{"formula": "CaCu6Ge2", "sg": "P4/mmm", "xc": "r²SCAN", "r2SCAN product λ⟨ω²⟩ of EPC constant and mean square phonon frequency [meV²]": 75, "ω_log (r2SCAN) [meV]": 10.9}